How well do first-principles methods describe beta-PbF2?

Entropy at 300 K. Experiment gives 114.4 J/(mol K) (standard entropy, β, 298.15 K), 114.4 J/(mol K) (standard entropy, beta, 298.15 K) and 27.35 cal/(mol K) (standard entropy, β, 298 K). Calculations give 114.5 J/(K mol PbF2) with PET-OMAD-S (machine-learned potential), 109.9 J/(K mol PbF2) with r²SCAN, 110.6 J/(K mol PbF2) with GGA-PBEsol and 115.7 J/(K mol PbF2) with GGA-PBE.

Electronic dielectric constant. Measurements give 2.9 (fluorite, approximate value). Calculations give 3.18 with r²SCAN, 3.25 with r2SCAN with independent particles and HSE06's gap, on the r2SCAN structure, 3.25 with revPBE+D3, 3.16 with r2SCAN, on the r2SCAN+D4 structure, 2.96 with r2SCAN0, 3.46 with LDA, 3.287 with GGA-PBE, 3.02 with HSE, 3.22 with revPBE, 3.36 with r2SCAN with spin-orbit coupling, by independent particles and with the shift to HSE06's gap, on the r2SCAN structure, 3.4 with GGA-PBEsol, 3 with PBE0, 3.19 with r2SCAN+D3 and 2.99 with r2SCAN with independent particles and G0W0's gap, on the r2SCAN structure.

Poisson's ratio. Experiment gives 0.33 (β) and 0.333 (fluorite, single crystal, 300 K, Hill average of single-crystal constants, ultrasonic pulse). Calculations give 0.368 with LDA, 0.344 with PBE0, 0.351 with HSE06+D3, 0.359 with GGA-PBEsol, 0.338 with RPBE, 0.356 with rev-vdW-DF2, 0.347 with GGA-PBE, 0.356 with r²SCAN, 0.348 with vdW-DF2, 0.357 with vdW-DF-cx, 0.348 with PET-MAD-S 1.6 (machine-learned potential), 0.351 with r2SCAN0, 0.344 with HSE and 0.35 with AM05.